{"compound": "a-HfO₂–BaO–Al₂O₃ (82.7 mol% HfO₂, 12.6 mol% BaO, 4.7 mol% Al₂O₃)", "method": "r2SCAN+rVV10", "remark": "a learned potential made the glass", "κ_min (Cahill-Pohl, 300 K) [W/(m K)]": 0.83, "high-T Cahill-Watson-Pohl minimum thermal conductivity [W/(m K)]": 0.90, "longitudinal sound velocity [km/s]": 4.51, "transverse sound velocity vt [km/s]": 2.32}
{"compound": "a-SiO₂–Y₂O₃–Al₂O₃ (64.9 mol% SiO₂, 24.3 mol% Y₂O₃, 10.8 mol% Al₂O₃)", "method": "r2SCAN+rVV10", "remark": "a learned potential made the glass", "κ_min (Cahill-Pohl, 300 K) [W/(m K)]": 1.1, "high-T Cahill-Watson-Pohl minimum thermal conductivity [W/(m K)]": 1.3, "longitudinal sound velocity [km/s]": 6.13, "transverse sound velocity vt [km/s]": 3.32}
{"compound": "a-As₃₈Te₂₅Se₃₇ (at.%)", "method": "r2SCAN+rVV10", "remark": "a learned potential made the glass; its conductivities tend to be high", "κ_min (Cahill-Pohl, 300 K) [W/(m K)]": 0.25, "high-T Cahill-Watson-Pohl minimum thermal conductivity [W/(m K)]": 0.25, "longitudinal sound velocity [km/s]": 2.17, "transverse sound velocity vt [km/s]": 1.13}
{"compound": "an amorphous solid of 24.0% Y2O3, 21.0% Al2O3, 55.0% SiO2 by moles", "method": "r2SCAN+rVV10", "remark": "a learned potential made the glass", "κ_min (Cahill-Pohl, 300 K) [W/(m K)]": 1.1, "high-T Cahill-Watson-Pohl minimum thermal conductivity [W/(m K)]": 1.2, "longitudinal sound velocity [km/s]": 5.99, "transverse sound velocity vt [km/s]": 3.23}
{"compound": "a-C₆₁H₆Si₃₃ (mass density 2.788 g cm⁻³)", "method": "r2SCAN+rVV10", "remark": "a learned potential made the glass", "κ_min (Cahill-Pohl, 300 K) [W/(m K)]": 1.7, "high-T Cahill-Watson-Pohl minimum thermal conductivity [W/(m K)]": 2.9, "longitudinal sound velocity [km/s]": 10.9, "transverse sound velocity vt [km/s]": 6.70}
{"compound": "amorphous Si70Ti21Al9 oxide", "method": "r2SCAN+rVV10", "remark": "a learned potential made the glass", "κ_min (Cahill-Pohl, 300 K) [W/(m K)]": 1.0, "high-T Cahill-Watson-Pohl minimum thermal conductivity [W/(m K)]": 1.2, "longitudinal sound velocity [km/s]": 5.63, "transverse sound velocity vt [km/s]": 3.37}
{"compound": "a-Al₂O₃–SiO₂ (52.7 mol% Al₂O₃, 47.3 mol% SiO₂)", "method": "r2SCAN+rVV10", "remark": "a learned potential made the glass", "κ_min (Cahill-Pohl, 300 K) [W/(m K)]": 1.3, "high-T Cahill-Watson-Pohl minimum thermal conductivity [W/(m K)]": 1.6, "longitudinal sound velocity [km/s]": 7.09, "transverse sound velocity vt [km/s]": 3.96}
{"compound": "a-Si₂₃Te₅₁Se₂₆ (at.%)", "method": "r2SCAN+rVV10", "remark": "a learned potential made the glass; its conductivities tend to be high", "κ_min (Cahill-Pohl, 300 K) [W/(m K)]": 0.24, "high-T Cahill-Watson-Pohl minimum thermal conductivity [W/(m K)]": 0.24, "longitudinal sound velocity [km/s]": 2.19, "transverse sound velocity vt [km/s]": 1.19}
{"compound": "amorphous As17Te64Se19", "method": "r2SCAN+rVV10", "remark": "a learned potential made the glass; its conductivities tend to be high", "κ_min (Cahill-Pohl, 300 K) [W/(m K)]": 0.23, "high-T Cahill-Watson-Pohl minimum thermal conductivity [W/(m K)]": 0.23, "longitudinal sound velocity [km/s]": 2.13, "transverse sound velocity vt [km/s]": 1.14}
{"compound": "a-La₂O₃–SiO₂–ZrO₂ (41.8 mol% La₂O₃, 42.6 mol% SiO₂, 15.6 mol% ZrO₂)", "method": "r2SCAN+rVV10", "remark": "a learned potential made the glass", "κ_min (Cahill-Pohl, 300 K) [W/(m K)]": 0.79, "high-T Cahill-Watson-Pohl minimum thermal conductivity [W/(m K)]": 0.86, "longitudinal sound velocity [km/s]": 4.70, "transverse sound velocity vt [km/s]": 2.34}
{"compound": "amorphous In88W12 oxide", "method": "r2SCAN+rVV10", "remark": "a learned potential made the glass", "κ_min (Cahill-Pohl, 300 K) [W/(m K)]": 0.83, "high-T Cahill-Watson-Pohl minimum thermal conductivity [W/(m K)]": 0.91, "longitudinal sound velocity [km/s]": 4.57, "transverse sound velocity vt [km/s]": 2.30}
{"compound": "a-C₄₃H₂₆Si₃₁ (mass density 2.373 g cm⁻³)", "method": "r2SCAN+rVV10", "remark": "a learned potential made the glass", "κ_min (Cahill-Pohl, 300 K) [W/(m K)]": 1.7, "high-T Cahill-Watson-Pohl minimum thermal conductivity [W/(m K)]": 2.6, "longitudinal sound velocity [km/s]": 9.55, "transverse sound velocity vt [km/s]": 5.82}